First-principles data

| compound | symmetry | case | theory | remark | result | experiment |
|---|---|---|---|---|---|---|
| Nb8Fe2PdSb4 | C2, monoclinic | - | optB88-vdW | - | DOS within ~0.4 eV of EF 0.778 states/eV per atom | - |
| Nb10Si6C | P-31m, trigonal | neutral interstitial C (C_i), supercell of 34 atoms | GGA-PBEsol | - | DOS within ~0.4 eV of EF 0.484 states/eV per atom | - |
| Fe2PtNi3 | P4/mmm, tetragonal | - | GGA-PBEsol | - | DOS within ~0.4 eV of EF 1.120 states/eV per atom; degree of spin polarisation around EF -37.24 %; maximum local spin moment 2.656 μ_B | - |
| B20 PtAl | - | - | vdW-DF-cx | doubtful | DOS within ~0.4 eV of EF 0.198 states/eV per atom | - |
| FeIr4 | C2/m, monoclinic | biaxial ε∥ = -3%, (001) plane | r²SCAN | - | DOS within ~0.4 eV of EF 0.733 states/eV per atom; maximum local spin moment 2.962 μ_B | - |
| Ca2MgAu3Al4 | P-4m2 | - | GGA-PBEsol | - | DOS within ~0.4 eV of EF 0.500 states/eV per atom | - |
| TaSn3S4Se4 | P2/m, monoclinic | Br on the Se site (BrSe) (next to 3 Sn), 1 in every 8 substituted | rVV10 | - | DOS within ~0.4 eV of EF 0.291 states/eV per atom | - |
| Ti3VS3Se5 | P3m1, trigonal | - | GAM | doubtful: the average over energy may be far from the value at the Fermi level itself, and can even change the other way | DOS within ~0.4 eV of EF 0.463 states/eV per atom | - |
| purple plague (AuAl2) | Fm-3m, cubic | Hf on the Au site (HfAu), 25% Hf doping | LDA (VWN) | doubtful: the k-mesh, or the interpolation on it, may be too coarse | DOS within ~0.4 eV of EF 0.404 states/eV per atom | - |
| Hf3FeCo2 | P-3m1, trigonal | neutral antisite Co on the Hf sublattice (CoHf) (next to 4 Co and 4 Fe), supercell of 36 atoms | r²SCAN | - | DOS within ~0.4 eV of EF 0.467 states/eV per atom; degree of spin polarisation around EF 30.96 %; cell spin magnetic moment 14.26 μ_B; maximum local spin moment 1.993 μ_B | - |
| Y8As4PSe3 | R-3m, rhombohedral | - | HISS | - | DOS within ~0.4 eV of EF 0.246 states/eV per atom | - |
| Y3SeS2 | P-3m1, trigonal | Hf on the Y site (HfY) (next to 6 S), 1 in every 12 substituted | LDA | - | DOS within ~0.4 eV of EF 0.467 states/eV per atom | - |
| PtAuAg10 | Cm, monoclinic | +1.6% axial strain along [010] at fixed cross-section | LDA | - | DOS within ~0.4 eV of EF 0.296 states/eV per atom | - |
| MgAgAl | Imma, orthorhombic | - | GGA-PBEsol | - | DOS within ~0.4 eV of EF 0.272 states/eV per atom; frequency of the highest optical mode at Γ in the computed cell 405.0 1/cm | - |
| ZrWMo2Si8 | P4/mmm, tetragonal | - | r²SCAN | - | DOS within ~0.4 eV of EF 0.194 states/eV per atom | - |
| CrSnO2 | R-3m, rhombohedral | S on the O site (SO), 1 in every 14 substituted | HSE | - | DOS within ~0.4 eV of EF 0.106 states/eV per atom; degree of spin polarisation around EF -1.78 %; cell spin magnetic moment 20.78 μ_B; maximum local spin moment 2.652 μ_B | - |
| Ca2Ir2Al7Cd | P2/m, monoclinic | using the Ba2Ir2Al7Cd cell parameters | r²SCAN | - | DOS within ~0.4 eV of EF 0.356 states/eV per atom | - |
| VNi2Ga | Fm-3m, cubic | - | r²SCAN | - | DOS within ~0.4 eV of EF 0.869 states/eV per atom | - |
| PtNi2Ga | I-4m2, tetragonal | neutral antisite Ga on the Pt sublattice (GaPt), supercell of 32 atoms | MS-PBEl | - | DOS within ~0.4 eV of EF 0.956 states/eV per atom | - |
| Ti2MnFeRh2Al2 | P-4m2, tetragonal | - | GGA-PBEsol | - | DOS within ~0.4 eV of EF 0.674 states/eV per atom; degree of spin polarisation around EF -49.33 %; maximum local spin moment 0.945 μ_B | - |
| Fe3Co4NiB4 | Amm2, orthorhombic | - | GGA-PBEsol | - | DOS within ~0.4 eV of EF 0.933 states/eV per atom; degree of spin polarisation around EF -32.40 %; maximum local spin moment 1.888 μ_B | - |
| MgCu2O3 | Pmmn, orthorhombic | Bi on the Cu site (BiCu), 12.5% Bi doping | r²SCAN | - | DOS within ~0.4 eV of EF 0.370 states/eV per atom | - |
| Hf2NiSi2 | C2/m, monoclinic | neutral Ni-site vacancy (VNi), supercell of 30 atoms | r2SCAN+rVV10 | doubtful: the average over energy may be far from the value at the Fermi level itself, and can even change the other way | DOS within ~0.4 eV of EF 0.455 states/eV per atom | - |
| Heusler Co2MnGa | - | - | GGA-PBEsol | - | DOS within ~0.4 eV of EF 0.705 states/eV per atom; degree of spin polarisation around EF 59.06 %; maximum local spin moment 2.652 μ_B | ordered moment = 3 μB (L21, for Mn) |
| TiCu3Zn4 | P4/mmm, tetragonal | - | BEEF-vdW | - | DOS within ~0.4 eV of EF 0.498 states/eV per atom | - |
| Y8GaAl2 | P-1 | neutral Ga interstitial, 33-atom cell | HSE | - | DOS within ~0.4 eV of EF 0.706 states/eV per atom | - |
| PdAu2Cu9 | P-3m1, trigonal | - | r2SCAN+SOC | - | DOS within ~0.4 eV of EF 0.262 states/eV per atom | - |
| BaTa4C6 | P4/mmm, tetragonal | under uniaxial strain of +1% in the [110] direction | SG4 | - | DOS within ~0.4 eV of EF 0.553 states/eV per atom; E_strained − E_unstrained 0.406 meV per atom; uniaxial tensile stress (negative in compression) 0.914 GPa | - |
| Zn2VFe3O8 | R-3m, rhombohedral | - | GGA-PBEsol | doubtful | DOS within ~0.4 eV of EF 0.514 states/eV per atom; degree of spin polarisation around EF -61.01 %; maximum local spin moment 3.710 μ_B | - |
| C6H14AgN4O12 | P-1 | +2% biaxial strain in the (001) plane, other dimensions held | HSE06+D3(BJ) | doubtful: the average over energy may be far from the value at the Fermi level itself, and can even change the other way | DOS within ~0.4 eV of EF 0.076 states/eV per atom | - |
| CaCuAl | Pnma | - | r2SCAN+D3(BJ)-ATM | - | DOS within ~0.4 eV of EF 0.365 states/eV per atom | - |
| gamma-Ti3O5 | C2/c | Cd substituting for Ti (site 1 of 2), 1 in 12 | HSE | doubtful: the cell isn't fully relaxed | DOS within ~0.4 eV of EF 0.081 states/eV per atom | - |